Calculated properties

With LDA, we obtain for Zn2IrMg (I4/mmm) a volume of 13.7 Å³ per atom.

Calculations on Sn3TiS6Se2 (C2) ((100) biaxial strain, ε = -0.8%) with PBEsol yield a volume of 22.9 Å³ per atom.